With DFT (r2SCAN), we obtain for La4Os6O19 (I23) a cohesive energy with SOC of 6.11 eV/atom.

With DFT (r2SCAN), we obtain for K3OsN3 (Cmcm) a cohesive energy with SOC of 3.82 eV/atom.

With DFT (r2SCAN), we obtain for RbIr(PO4)2 (R-3) a cohesive energy with SOC of 4.96 eV/atom.

With DFT (r2SCAN), we obtain for Li2IrO4 (C2/m) a cohesive energy with SOC of 4.37 eV/atom.

With r2SCAN+rVV10, we obtain for C6H18Cl4N2Pt (P21/c) a cohesive energy with SOC of 3.87 eV/atom.

Calculations on lithium tantalate (LiTaO3) (P-1) with DFT (r2SCAN) yield a cohesive energy with SOC of 6.40 eV/atom.